First-principles data

tetragonal CsZnIn2Sb3 (P42/mmc, no. 131)
functional: r2SCAN+rVV10
cell volume V: 491.5 Å³
number of atoms in the cell: 14

cubic Bi12MoO20 (I23, no. 197)
functional: r2SCAN+rVV10
cell volume V (66 atoms): 1051 Å³
volume per atom: 15.92 Å³